First-principles data

orthorhombic Ca3Rh4Sb4 in Immm, no. 71; r2SCAN meta-GGA; resistivity times mean free path along worst axis: 27.4 ×10⁻¹⁶ Ω m²